Computed values

Within r²SCAN, Sc2MnNiO6 in P2_1/c, No. 14 (remark: the magnetic order is undecided) is found to have a largest site-resolved magnetic moment of 2.39 μ_B, a spontaneous magnetization of 0.12 T and an E(lowest non-FM order) − E(FM) of -13 meV per magnetic atom.